{"compound": "GaCd2AgSe4", "space_group": "I-42m", "method": "r²SCAN and r²SCAN+rVV10", "max. EO coefficient rij [pm/V]": 4.32, "maximum electro-optic figure of merit n³r [pm/V]": 80.9, "largest electro-optic n³r normalised to the permittivity along the field [pm/V]": 7.94}
{"compound": "Al2GeS", "space_group": "I-42d", "method": "r2SCAN", "max. EO coefficient rij [pm/V]": 2.01, "maximum electro-optic figure of merit n³r [pm/V]": 52.8, "largest electro-optic n³r normalised to the permittivity along the field [pm/V]": 4.29}
{"compound": "Sr2ZnSb2", "space_group": "Cmc21", "method": "r²SCAN and r²SCAN+rVV10", "max. EO coefficient rij [pm/V]": 2.82, "maximum electro-optic figure of merit n³r [pm/V]": 92.3, "largest electro-optic n³r normalised to the permittivity along the field [pm/V]": 5.42}
{"compound": "potassium thioarsenate", "space_group": "Pnma", "method": "r²SCAN+rVV10", "max. EO coefficient rij [pm/V]": 0.00, "maximum electro-optic figure of merit n³r [pm/V]": 0.00, "largest electro-optic n³r normalised to the permittivity along the field [pm/V]": 0.00}
{"compound": "BiMgO2F", "space_group": "P4mm", "method": "r2SCAN", "max. EO coefficient rij [pm/V]": 3.43, "maximum electro-optic figure of merit n³r [pm/V]": 18.7, "largest electro-optic n³r normalised to the permittivity along the field [pm/V]": 3.79}
{"compound": "Ca3Sr3As4P2", "space_group": "P-62m", "method": "r²SCAN and r²SCAN+rVV10", "max. EO coefficient rij [pm/V]": 0.31, "maximum electro-optic figure of merit n³r [pm/V]": 4.65, "largest electro-optic n³r normalised to the permittivity along the field [pm/V]": 0.48}
{"compound": "SnMg2GeN4", "space_group": "Pmn2_1", "method": "r2SCAN", "max. EO coefficient rij [pm/V]": 1.67, "maximum electro-optic figure of merit n³r [pm/V]": 20.0, "largest electro-optic n³r normalised to the permittivity along the field [pm/V]": 2.02}
{"compound": "CdMg2SeS2", "space_group": "Cmc2_1", "method": "r²SCAN and r²SCAN+rVV10", "max. EO coefficient rij [pm/V]": 0.66, "maximum electro-optic figure of merit n³r [pm/V]": 6.21, "largest electro-optic n³r normalised to the permittivity along the field [pm/V]": 0.88}
{"compound": "CuMgLaP2", "space_group": "P3m1", "method": "r2SCAN", "max. EO coefficient rij [pm/V]": 1.85, "maximum electro-optic figure of merit n³r [pm/V]": 77.0, "largest electro-optic n³r normalised to the permittivity along the field [pm/V]": 3.83}
{"compound": "SnLi2TeO6", "space_group": "Pnn2", "method": "r2SCAN", "max. EO coefficient rij [pm/V]": 0.89, "maximum electro-optic figure of merit n³r [pm/V]": 5.52, "largest electro-optic n³r normalised to the permittivity along the field [pm/V]": 0.43}
{"compound": "BeGeAs2", "space_group": "I-42d", "method": "r2SCAN", "max. EO coefficient rij [pm/V]": 1.59, "maximum electro-optic figure of merit n³r [pm/V]": 59.4, "largest electro-optic n³r normalised to the permittivity along the field [pm/V]": 4.85}
{"compound": "Nd3CuSnS7", "space_group": "P63", "method": "r2SCAN", "max. EO coefficient rij [pm/V]": 1.97, "maximum electro-optic figure of merit n³r [pm/V]": 35.2, "largest electro-optic n³r normalised to the permittivity along the field [pm/V]": 2.28}